Calculated properties

crystal  space group  case  functional  result  measured
hexagonal Cu2Sn3  P6_3/mmc, no. 194  -  DFT (r2SCAN)  energy above hull 72 meV/atom; cohesive energy 3.44 eV/atom; states at Fermi level 0.39 per eV per atom; unenhanced Sommerfeld coefficient 4.60 mJ/(mol K²); density 7.77 g/cm³; formation energy with spin-orbit coupling 0.076 eV/atom  -
trigonal CuAuBi  P-3m1, no. 164  -  r2SCAN+rVV10  energy above hull 84 meV/atom; cohesive energy 3.45 eV/atom; states at Fermi level 0.31 per eV per atom; unenhanced Sommerfeld coefficient 2.22 mJ/(mol K²); density 12.61 g/cm³; formation energy with spin-orbit coupling 0.053 eV/atom  -
hexagonal ZrNi5  P6/mmm, no. 191  -  r2SCAN, harmonic, at constant volume  harmonic heat capacity at 298 K by r2SCAN 137.4 J/(mol K)  -
monoclinic Ba2Mn(OH)6  P2_1/c, no. 14  -  r2SCAN+U  isochoric heat capacity (50 K) 54 J/(mol K); isochoric heat capacity (100 K) 123 J/(mol K); isochoric heat capacity (200 K) 201 J/(mol K); isochoric heat capacity (298 K) 244 J/(mol K); isochoric heat capacity (600 K) 298 J/(mol K); isochoric heat capacity (1000 K) 321 J/(mol K)  -
tetragonal BaAgCu2F8  I-4, no. 82  -  DFT (r2SCAN)  energy above hull 95 meV/atom; cohesive energy 3.87 eV/atom; states at Fermi level 0.23 per eV per atom; unenhanced Sommerfeld coefficient 6.6 mJ/(mol K²); density 5.41 g/cm³  -
tetragonal Sr5Zn4Al  P4/mmm, no. 123  -  DFT (r2SCAN)  energy above hull 61 meV/atom; cohesive energy 2.00 eV/atom; states at Fermi level 0.65 per eV per atom; unenhanced Sommerfeld coefficient 15.2 mJ/(mol K²); density 4.07 g/cm³  -
tetragonal ZnSc5Se4  I4/m, no. 87  -  DFT (r2SCAN)  energy above hull 23 meV/atom; cohesive energy 4.70 eV/atom; states at Fermi level 0.33 per eV per atom; unenhanced Sommerfeld coefficient 7.8 mJ/(mol K²); density 4.93 g/cm³  -
half-Heusler LiInGe  F-43m  -  DFT (r2SCAN)  energy above hull 0.0 meV/atom; cohesive energy 2.95 eV/atom; states at Fermi level 0.001 per eV per atom; unenhanced Sommerfeld coefficient 0.006 mJ/(mol K²); density 5.12 g/cm³  -
tetragonal LaBi2O4I  P4/mmm, no. 123  -  r2SCAN, harmonic  ratio of the lowest phonon gap's upper edge to its lower (1 if there is no gap) by r2SCAN 1; zero-point energy by r2SCAN 42.6 meV per atom; vibrational entropy at 298 K by r2SCAN 244.8 J/(mol K)  -
BaTi4O9  Pmmn  -  DFT (r2SCAN)  volume at 300 K 12.60 Å³/atom; density at 300 K 4.45 g/cm³; static bulk modulus 152 GPa; bulk modulus at 0 K 149 GPa; bulk modulus at 300 K 146 GPa; heat capacity at constant pressure at 300 K 269 J/(mol K)  density = 4.55 g/cm³ (298 K)
orthorhombic Cs2KInCl5  Cmc2_1, no. 36  -  r2SCAN+rVV10  energy above hull 98 meV/atom; cohesive energy 3.25 eV/atom; states at Fermi level 0.07 per eV per atom; unenhanced Sommerfeld coefficient 1.53 mJ/(mol K²); density 3.36 g/cm³  -
tetragonal Ti5Rh3  P4/mmm, no. 123  -  PBEsol+DMFT  electronic heat capacity coefficient γ 17.288 mJ/(mol K²)  -
orthorhombic Ru3Al2B2  Cmmm, no. 65  -  PBEsol+DMFT  electronic heat capacity coefficient γ 8.568 mJ/(mol K²)  -
K2BaO2  P-3m1  -  r2SCAN, harmonic  ratio of the lowest phonon gap's upper edge to its lower (1 if there is no gap) by r2SCAN 1; zero-point energy by r2SCAN 31.1 meV per atom; vibrational entropy at 298 K by r2SCAN 177.5 J/(mol K)  -
tetragonal RuRhSn4  I4/mcm, no. 140  -  DFT (r2SCAN)  energy above hull 80 meV/atom; cohesive energy 4.33 eV/atom; states at Fermi level 0.43 per eV per atom; unenhanced Sommerfeld coefficient 6.12 mJ/(mol K²); density 9.48 g/cm³; formation energy with spin-orbit coupling -0.199 eV/atom  -
monoclinic Sr2ZnSbN  P2_1/m, no. 11  -  r2SCAN+rVV10  isochoric heat capacity (50 K) 43.5 J/(mol K); isochoric heat capacity (100 K) 82.0 J/(mol K); isochoric heat capacity (200 K) 107.0 J/(mol K); isochoric heat capacity (298 K) 115.0 J/(mol K); isochoric heat capacity (600 K) 122.0 J/(mol K); isochoric heat capacity (1000 K) 123.5 J/(mol K)  -
orthorhombic CsCuHfS3  Cmcm, no. 63  -  r2SCAN, harmonic  ratio of the lowest phonon gap's upper edge to its lower (1 if there is no gap) by r2SCAN 1; zero-point energy by r2SCAN 32.5 meV per atom; vibrational entropy at 298 K by r2SCAN 211.2 J/(mol K)  -
hexagonal YHSe  P-6m2, no. 187  -  DFT (r2SCAN)  vibrational entropy (50 K) 4.5 J/(mol K); vibrational entropy (100 K) 20.4 J/(mol K); vibrational entropy (200 K) 48.3 J/(mol K); vibrational entropy (298 K) 67.8 J/(mol K); vibrational entropy (600 K) 108.9 J/(mol K); vibrational entropy (1000 K) 143.7 J/(mol K)  -
pyrochlore Y2Ge2O7  Fd-3m  -  a learned potential, harmonic, on a structure that the potential relaxed and DFT didn't  ratio of the lowest phonon gap's upper edge to its lower (1 if there is no gap) by a learned potential 1; zero-point energy by a learned potential 74.6 meV per atom; vibrational entropy at 298 K by a learned potential 176 J/(mol K)  -
tetragonal SnPb  P4/mmm, no. 123  -  PET-OMAD-S (machine-learned potential)  mean linear thermal expansion coefficient at 300 K 27.63 10⁻⁶/K; mean Grüneisen parameter at 300 K 2.732; heat capacity at constant pressure at 300 K 52.92 J/(mol K); entropy at 298.15 K 119.24 J/(mol K)  -
B20 MnSi  -  (001) in-plane biaxial strain of +2.25%  PBEsol+DMFT  electronic heat capacity coefficient γ 14.666 mJ/(mol K²)  unstrained MnSi (P213): Sommerfeld coefficient = 38 mJ/(mol K²) (early sample of moderate quality, heat capacity)
tetragonal SmTiGe  I4/mmm, no. 139  -  PBEsol+DMFT  electronic heat capacity coefficient γ 18.219 mJ/(mol K²)  -
tetragonal Ba2IrGaN  P4/mmm, no. 123  -  r2SCAN+rVV10  energy above hull 122 meV/atom; cohesive energy 4.51 eV/atom; states at Fermi level 0.46 per eV per atom; unenhanced Sommerfeld coefficient 5.40 mJ/(mol K²); density 7.18 g/cm³; formation energy with spin-orbit coupling -0.528 eV/atom  -
hexagonal CaPd3In2  P6_3/mmc, no. 194  -  DFT (r2SCAN)  isochoric heat capacity (50 K) 63.6 J/(mol K); isochoric heat capacity (100 K) 114.0 J/(mol K); isochoric heat capacity (200 K) 139.2 J/(mol K); isochoric heat capacity (298 K) 144.6 J/(mol K); isochoric heat capacity (600 K) 148.2 J/(mol K); isochoric heat capacity (1000 K) 149.4 J/(mol K)  -